Computed values

| Crystal | Space group | Theory | Formation energy from the elements [eV per atom] |
|---|---|---|---|
| trigonal Bi2In4S9 | P-3c1 | r2SCAN meta-GGA | -0.60 |